* ordered Mo$_{0.25}$W$_{0.75}$Te$_2$ [Cc]: MACE-MPA-0 (machine-learned potential) (remark: doubtful: it includes the strain energy of another functional's geometry) energy relative to the ordered Pm structure -0.057 meV atom⁻¹